First-principles data

## orthorhombic carbonyl diazide [Pnma]
r2SCAN+rVV10 results
density of states effective mass for electrons: 9.9 m₀
conduction band effective density of states N<sub>c</sub> at 300 K: 7.8e+20 cm⁻³
splitting between the lowest and second-lowest conduction bands: 0.00 eV
effective mass of holes: 3.8 m₀
density of states effective mass of holes: 8.5 m₀
valence-band effective DOS at 300 K: 6.2e+20 cm⁻³